Simulation summary

formula  symmetry  system  theory  result
VRh₂Pd  P4/mmm  -  DFT-PBEsol  average Fermi velocity 2.954 10⁵ m/s; Voigt–Reuss–Hill shear modulus 138.7 GPa; Young's modulus (Voigt–Reuss–Hill average) 354.3 GPa; elastic stiffness coefficient c11 399.8 GPa; elastic stiffness coefficient c12 191.5 GPa; elastic stiffness coefficient c13 200.2 GPa
MnRh3Zn4  P4/mmm  -  DFT-r2SCAN  imaginary part of the dielectric constant due to interband transitions at 0.5 eV 48; imaginary part of the dielectric constant due to interband transitions at 0.75 eV 33; imaginary part of the dielectric constant due to interband transitions at 1 eV 28; imaginary part of the dielectric constant due to interband transitions at 1.25 eV 25; imaginary part of the dielectric constant due to interband transitions at 1.5 eV 22; imaginary part of the dielectric constant due to interband transitions at 2 eV 19
C₄H₁₂N₁₈O₄Zn  P2₁/c  -  r2SCAN+rVV10 shifted to the HSE06 gap  long-wavelength refractive index 1.73; optical dielectric constant 3.00; index of refraction at 589 nm 1.76; long-wavelength Δn 0.372; optical anisotropy Δn (589 nm) 0.400; V-number 36
Mo₃Al₂C  P4₁32  Fe substitutional on Mo (Fe_{Mo}), substitution level 1/12  WC  density of electronic states g(E) within roughly 0.4 eV on either side of the Fermi level 0.653 states/eV per atom; near-E_F spin polarization -4.95 %; cell spin magnetic moment 2.533 Bohr magnetons; largest single-site spin moment (m_max) 2.068 Bohr magnetons
La₁₁Ni₄Sn₆  C2/m  -  DFT-r2SCAN  La 5d projected DOS at the Fermi level (states/eV per La atom) 0.57; La 4f projected DOS at the Fermi level (states/eV per La atom) 0.047; Ni 3d projected DOS at the Fermi level (states/eV per Ni atom) 0.24; Sn 5s projected DOS at the Fermi level (states/eV per Sn atom) 0.007; Sn 5p projected DOS at the Fermi level (states/eV per Sn atom) 0.17
Sc2FeCo3  R-3m  -0.8% biaxial strain in the (0001) plane  TASK  density of electronic states g(E) within roughly 0.2 eV on either side of the Fermi level 0.658 states/eV per atom; near-E_F spin polarization -61.12 %; largest single-site spin moment (m_max) 2.619 Bohr magnetons
ordered Ca₂CdSb₀.₅As₀.₅Bi  Cm  -  PET-MAD-S 1.6 (machine-learned potential)  minimum optical phonon frequency ω_min at the Γ point (imaginary modes negative) 45.40 cm^-1
Ba2HfNbN4  P4mm  -  DFT-r2SCAN  imaginary part of the dielectric constant due to interband transitions at 3 eV 1.6; imaginary part of the dielectric constant due to interband transitions at 5 eV 5.6
EuMn₂O₅  Pbam  -  r2SCAN+U  O 2p orbital occupancy per atom 4.9; occupied O 2p band center relative to the Fermi level -3.22 eV
La₂MgIn₅  I4/mmm  -  DFT-r2SCAN  elastic stiffness C11 102 GPa; elastic stiffness C12 18.7 GPa; elastic stiffness C13 34.4 GPa; elastic stiffness C33 104 GPa; elastic stiffness C44 39.2 GPa; elastic stiffness C66 31.1 GPa
Li₅PO  P4/mmm  -  vdW-DF3-opt2  CBM effective mass 0.48 m_e
Ag5AsS5  C2/m  -  DFT-r2SCAN  Drude plasma frequency 3.57 eV; Fermi velocity v_F (rms) 4.98 ×10⁵ m/s; ρ_0λ product 20.2 ×10⁻¹⁶ Ω m²; minimum plasma energy ħω_p 2.98 eV; plasma frequency along the direction where it is highest 4.28 eV; resistivity–mean free path product along the best axis 14.1 ×10⁻¹⁶ Ω m²